First-principles data

Within DFT (r2SCAN), Ba2CuPd (P6_3/mmc, No. 194) (spin-orbit: if heavy) is found to have a phonon-limited resistivity at 300 K along the best direction in r2SCAN, with any correction for spin-orbit coupling of 28.54 μΩ cm, a ratio of the highest to the lowest resistivity by direction in r2SCAN, with any correction for spin-orbit coupling of 1.22, a phonon-limited resistivity at 77 K by Ziman's formula in r2SCAN, with any correction for spin-orbit coupling of 6.72 μΩ cm, a rise of the phonon-limited resistivity with temperature at 300 K in r2SCAN, with any correction for spin-orbit coupling of 0.341 % per K, a Drude lifetime of the electrons at 300 K in r2SCAN, with any correction for spin-orbit coupling of 14.0 fs and a plasma energy in r2SCAN of 3.39 eV. Within DFT (r2SCAN), Sc3Si5 (P-62m, No. 189) (spin-orbit: if heavy) is found to have a phonon-limited resistivity at 300 K along the best direction in r2SCAN, with any correction for spin-orbit coupling of 40.52 μΩ cm, a ratio of the highest to the lowest resistivity by direction in r2SCAN, with any correction for spin-orbit coupling of 1.09, a phonon-limited resistivity at 77 K by Ziman's formula in r2SCAN, with any correction for spin-orbit coupling of 4.36 μΩ cm, a rise of the phonon-limited resistivity with temperature at 300 K in r2SCAN, with any correction for spin-orbit coupling of 0.395 % per K, a Drude lifetime of the electrons at 300 K in r2SCAN, with any correction for spin-orbit coupling of 9.8 fs and a plasma energy in r2SCAN of 3.46 eV. Mg2PdSr (Cmcm, No. 63) was studied in DFT (r2SCAN), where its phonon-limited resistivity at 300 K along the best direction in r2SCAN, with any correction for spin-orbit coupling equals 11.74 μΩ cm. NdPd3Se4 (Pm-3n, No. 223) was studied in DFT (r2SCAN), where its phonon-limited resistivity at 300 K along the best direction in r2SCAN, with any correction for spin-orbit coupling equals 86.99 μΩ cm. Within DFT (r2SCAN), GaSi2Y2 (Immm, No. 71) (spin-orbit: if heavy) is found to have a phonon-limited resistivity at 300 K along the best direction in r2SCAN, with any correction for spin-orbit coupling of 18.59 μΩ cm, a ratio of the highest to the lowest resistivity by direction in r2SCAN, with any correction for spin-orbit coupling of 2.75, a phonon-limited resistivity at 77 K by Ziman's formula of 3.62 μΩ cm, a rise of the phonon-limited resistivity with temperature at 300 K in r2SCAN, with any correction for spin-orbit coupling of 0.378 % per K, a Drude lifetime of the electrons at 300 K in r2SCAN, with any correction for spin-orbit coupling of 9.2 fs and a plasma energy in r2SCAN, with any correction for spin-orbit coupling of 4.40 eV.